{"compound": "CsNa2TaSe3S", "space_group": "Cm", "method": "WC", "remark": "doubtful: it relaxed to a cell whose proportions differ from the given one's by over 8%", "unit-cell volume [Å³]": 479.3, "number of atoms in the cell": 16, "volume per atom [Å³]": 29.96}
{"compound": "sodium trifluorocuprate (NaCuF3)", "space_group": "P2_1/c", "method": "r2SCAN+U", "unit cell volume (20 atoms) [Å³]": 232.2, "volume per atom [Å³]": 11.61}
{"compound": "NbPtSi2", "space_group": "P4/nmm", "method": "r2SCAN", "cell volume V (8 atoms) [Å³]": 122.4}
{"compound": "Mg3Pt3Cu2", "space_group": "Immm", "method": "PET-OMat-S (machine-learned potential)", "volume of the conventional unit cell (Z = 2) [Å³]": 241.1}
{"compound": "CdI2-type titanium(IV) telluride", "method": "LDA", "cell volume V [Å³]": 73.04, "number of atoms in the cell": 3}
{"compound": "IrInO4", "space_group": "I4_1md", "method": "r2SCAN", "unit cell volume (Z = 4) [Å³]": 284.1}
{"compound": "Ag2Br13", "space_group": "P-1", "method": "r2SCAN+rVV10", "conventional cell volume (15 atoms) [Å³]": 438.9}
{"compound": "GaSnS3Cl", "space_group": "R-3", "method": "r2SCAN+rVV10", "unit cell volume (hexagonal axes) [Å³]": 908.3, "number of formula units Z": 6, "volume per atom [Å³]": 25.23}
{"compound": "Li2MnF5", "space_group": "P-1", "method": "r2SCAN+rVV10", "cell volume V (16 atoms) [Å³]": 165.4, "volume per atom [Å³]": 10.34}
{"compound": "MnP-type vanadium monoarsenide", "method": "PBE", "volume of the unit cell (8 atoms) [Å³]": 122.7}
{"compound": "L12 NiPt3", "space_group": "Pm-3m", "method": "EAM (force field)", "unit cell volume [Å³]": 55.50, "number of atoms in the cell": 4}
{"compound": "Ti4N", "space_group": "Cmmm", "method": "PBEsol", "volume of the conventional unit cell (10 atoms) [Å³]": 142.2}
{"compound": "O3-cobalt(IV) oxide", "method": "r2SCAN+U", "volume of the unit cell (hexagonal axes) [Å³]": 94.14, "number of formula units Z": 3}
{"compound": "BiAsSb6Se12", "space_group": "Pm", "method": "PBE+D3(BJ)", "cell volume (Z = 1) [Å³]": 520.4}
{"compound": "W2MoCrC4", "space_group": "P-62m", "method": "PBEsol", "conventional cell volume (24 atoms) [Å³]": 235.2}
{"compound": "In5PAs4", "space_group": "I-4", "method": "r2SCAN+D3(BJ)-ATM", "cell volume V [Å³]": 551.9, "number of formula units Z": 2}
{"compound": "lead zirconate titanate 50/50 (Pb2ZrTiO6)", "space_group": "Pmm2", "method": "SevenNet-0 (machine-learned potential)", "volume of the conventional unit cell (10 atoms) [Å³]": 145.0}
{"compound": "Fr5HF4", "space_group": "I4/m", "method": "r2SCAN", "unit cell volume [Å³]": 599.9, "number of atoms in the cell": 20, "volume per atom [Å³]": 30.00}
{"compound": "Ca3PBr3", "space_group": "P2_1/m", "method": "r2SCAN+rVV10", "cell volume V [Å³]": 406.7, "number of atoms in the cell": 14, "volume per atom [Å³]": 29.05}
{"compound": "Sn2MoO6", "space_group": "P4_2/mnm", "method": "r2SCAN+U", "cell volume V (18 atoms) [Å³]": 214.9}
{"compound": "Nb3W", "space_group": "Fm-3m", "method": "SOGGA", "unit cell volume [Å³]": 268.8, "number of atoms in the cell": 16}
{"compound": "Hf2N2Te", "space_group": "P-3m1", "method": "r2SCAN", "cell volume (Z = 1) [Å³]": 81.75}
{"compound": "CaCu2O3", "space_group": "Pmmn", "method": "MACE-MPA-0 (machine-learned potential)", "cell volume V (Z = 2) [Å³]": 153.6}
{"compound": "BaMnN3", "space_group": "Cmcm", "method": "PBEsol", "conventional cell volume (Z = 4) [Å³]": 285.7, "volume per atom [Å³]": 14.28}
{"compound": "BaRu4Sb12", "space_group": "Im-3", "method": "r2SCAN", "unit cell volume (Z = 2) [Å³]": 824.8}
{"compound": "Hf3Zr2N5", "space_group": "Immm", "method": "r2SCAN", "unit cell volume [Å³]": 234.3, "number of atoms in the cell": 20, "volume per atom [Å³]": 11.71}
{"compound": "Pt2CuAu", "space_group": "R-3m", "method": "r2SCAN", "volume of the unit cell (hexagonal axes, 12 atoms) [Å³]": 180.1, "volume per atom [Å³]": 15.01}
{"compound": "K2BrI", "space_group": "P4/mmm", "method": "RPBE", "volume of the unit cell [Å³]": 163.2, "number of formula units Z": 1}
{"compound": "RbKPb2P2", "space_group": "P3m1", "method": "PBEsol", "cell volume V [Å³]": 189.2, "number of formula units Z": 1, "volume per atom [Å³]": 31.53}
{"compound": "Ba2LaMn3O7", "space_group": "Pmmm", "method": "r2SCAN", "unit cell volume (Z = 1) [Å³]": 185.1}
{"compound": "AgCdSbSe2", "space_group": "P2_1/m", "method": "PBEsol", "volume of the conventional unit cell (10 atoms) [Å³]": 236.8}
{"compound": "NaNCO", "space_group": "R3m", "method": "PET-OMAD-S (machine-learned potential)", "cell volume (hexagonal axes, 12 atoms) [Å³]": 171.6}